Computed values

[r²SCAN] MgRh₂Ga₄ in P4₂/mnm, No. 136: Ga-site Vzz = -12.6 ×10²¹ V/m², ηQ(Ga) = 0.39, Ga quadrupolar coupling constant CQ (absolute value) = 51.9 MHz, highest zero-field quadrupole resonance frequency of the Ga nuclei = 26.6 MHz